Computed values

Q: What does r²SCAN give for Ag₇Sr₄S₈ in No. 156?
A: The net magnetic moment per formula unit is 0.00 μB.

Task: estimate the r²SCAN+rVV10 result for InAlSb2 in I-42d.
Answer: net magnetic moment per formula unit 0.00 μB

Q: What does r²SCAN give for Co₂Sr₃O₄Cl₂ in No. 139?
A: The net magnetic moment per formula unit is 0.00 μB.

Task: estimate the HISS result for GdCaSeS in No. 99 (remark: not the ground state).
Answer: net magnetic moment per formula unit 7.24 μB

Q: What does r²SCAN give for SrCaAgF5 in Pna21?
A: The net magnetic moment per formula unit is 0.00 μB.

Task: estimate the r²SCAN+rVV10 result for RhZrSbSe5 in P2/m.
Answer: net magnetic moment per formula unit 0.00 μB

Q: What does r²SCAN give for Al₂Os₂Hf in No. 139?
A: The net magnetic moment per formula unit is 0.00 μB.

Task: estimate the BLYP result for SnNi₇ in No. 187.
Answer: net magnetic moment per formula unit 2.34 μB

Task: estimate the PBE+U result for CrAgKO₃ in No. 63.
Answer: net magnetic moment per formula unit 0.00 μB

Task: estimate the SCAN+rVV10 result for CuPdPtFe in No. 216 (remark: another spin order may be lower).
Answer: net magnetic moment per formula unit 3.92 μB

Q: What does LDA (VWN)+U give for scacchite (MnCl₂) (remark: not the ground state)?
A: The net magnetic moment per formula unit is 5.00 μB.

Q: What does r²SCAN give for MoMgB₄ in No. 55?
A: The net magnetic moment per formula unit is 0.00 μB.

Q: What does vdW-DF-cx give for ZrMn6GaPb5 in P-6m2 (remark: not the ground state)?
A: The net magnetic moment per formula unit is 13.07 μB.

Task: estimate the r²SCAN result for PtNi7 in P-6m2 (remark: another spin order may be lower).
Answer: net magnetic moment per formula unit 5.33 μB

Q: What does HSE give for BeCdS₂ in No. 122?
A: The net magnetic moment per formula unit is 0.00 μB.

Task: estimate the r²SCAN+rVV10 result for GdV3O9 in P21/m.
Answer: net magnetic moment per formula unit 0.00 μB